Formula; Symmetry; Case; experiment; Functional; Result
orthorhombic Li2H4O2BrI; Pmm2; -1% uniaxial strain along [001]; -; DD-RSH-CAM; calculated smallest direct gap 6.538 eV
orthorhombic germanium diarsenide; Pbam; -; band gap 1.06 eV (orthorhombic GeAs2 type); HSEsol; calculated smallest direct gap 1.209 eV
trigonal GaAl2P3; P3m1; at 8 GPa; -; GLLB-SC; calculated smallest direct gap 3.541 eV
InGa4Sb5; Imm2; -; -; LC-ωPBE; calculated smallest direct gap 4.614 eV
monoclinic Ba2TcH7; Cm; +2.25% shear strain between [001] and [010]; -; r2SCAN meta-GGA; calculated smallest direct gap 2.009 eV
C6H4ClNO; P21; at 1 GPa; -; M06-HF; calculated smallest direct gap 9.143 eV
tetragonal ordered Cd0.5Hg0.5SnS2; I-42m; -; -; HSE06 hybrid DFT; calculated smallest direct gap 1.195 eV
PNO; I212121; -2% biaxial strain in the (010) plane; -; SCAN; calculated smallest direct gap 6.192 eV
orthorhombic calcium orthostannate; Pbam; -; band gap 5.05 eV; r2SCAN meta-GGA; calculated smallest direct gap 3.528 eV
orthorhombic ordered GaP0.2As0.8; Imm2; +1.5% biaxial strain in the (001) plane; GaP0.2As0.8 (alloy, F-43m): band gap 1.67 eV (polycrystal, 1e+17 carriers per cm³, 300 K, direct, electroreflectance); HSE06@PBE; calculated smallest direct gap 1.234 eV
rock-salt barium oxide; Fm-3m; +4.5% shear strain between [001] and [110]; unstrained BaO (NaCl type, Fm-3m): smallest direct gap 3.98 eV (single crystal, 2 K, direct gap at X point); sX-LDA; "calculated smallest direct gap 2.832 eV; energy relative to the unstrained cell 4.709 meV/atom; shear stress 1.689 GPa"
rhombohedral Ca2AuP; R3m; -; -; evGW0@r2SCAN; calculated smallest direct gap 1.209 eV
tetragonal carbon diselenide; P42/mnm; -; -; GW (G0W0 from r2SCAN); calculated smallest direct gap 4.210 eV
monoclinic Pb2HgS3 (100) surface; C2/m; 6.0 Å film; -; HSE06 hybrid DFT; calculated smallest direct gap 0.786 eV
monoclinic antimony selenide; P21/m; -; Sb2Se3 (orthorhombic, Pnma): smallest direct gap 1.17 eV (298 K); HISS; calculated smallest direct gap 0.879 eV
orthorhombic BeZn2S3; Imm2; at 9 GPa; -; r2SCAN meta-GGA; calculated smallest direct gap 3.548 eV
PbTiAs2O8; C2/m; on the lattice of BaTiAs2O8; -; TASK; calculated smallest direct gap 3.518 eV
rhombohedral Lu6TeO12; R-3; on the lattice of Bi6TeO12; -; DD-RSH-CAM; calculated smallest direct gap 5.364 eV
rhombohedral Mg2Pb2SnS5; R3m; -; -; DFT (PBEsol); calculated smallest direct gap 0.625 eV
Y2O2ClI; P4mm; on the lattice of La2O2ClI; -; DFT (PBEsol); calculated smallest direct gap 3.515 eV
CdZn2S3; P3m1; at 1.5 GPa; -; QSGW; calculated smallest direct gap 3.346 eV
orthorhombic ordered RbLiZn0.5Cd0.5Se2; C222; on the lattice of Rb2Li2MgZnSe4; -; evGW0@PBEsol; calculated smallest direct gap 3.087 eV
trigonal GaAl5PAs5; P3m1; +2.4% biaxial strain in the (0001) plane; -; GW (G0W0 from r2SCAN); calculated smallest direct gap 1.994 eV
rhombohedral RbCa2O6At; R-3; on the lattice of RbSr2O6At; -; DFT-LDA; calculated smallest direct gap 1.403 eV